Computed values

[r²SCAN] tetragonal Ti4CoGa3 in P4/mmm: energy above the ground-state hull = 61 meV atom⁻¹, E_coh per atom = 4.45 eV/atom, DOS at E_F = 0.64 per eV per atom, Sommerfeld parameter γ from the bare DOS at E_F = 12.00 mJ/(mol K²), theoretical density = 6.39 g/cc
[r²SCAN] rhombohedral CaPd6Ga12 in R-3m: energy above the ground-state hull = 51 meV atom⁻¹, E_coh per atom = 3.69 eV/atom, DOS at E_F = 0.20 per eV per atom, Sommerfeld parameter γ from the bare DOS at E_F = 8.7 mJ/(mol K²), theoretical density = 7.77 g/cc
[r²SCAN] Ba8Ca in I4/mmm: energy above the ground-state hull = 14 meV atom⁻¹, E_coh per atom = 2.03 eV/atom, DOS at E_F = 1.03 per eV per atom, Sommerfeld parameter γ from the bare DOS at E_F = 21.78 mJ/(mol K²), theoretical density = 3.28 g/cc
[r²SCAN] orthorhombic Ca2Pd2Pt6P in Amm2: energy above the ground-state hull = 42 meV atom⁻¹, E_coh per atom = 5.27 eV/atom, DOS at E_F = 0.40 per eV per atom, Sommerfeld parameter γ from the bare DOS at E_F = 10.4 mJ/(mol K²), theoretical density = 12.54 g/cc, spin-orbit-corrected formation energy per atom = -0.707 eV/atom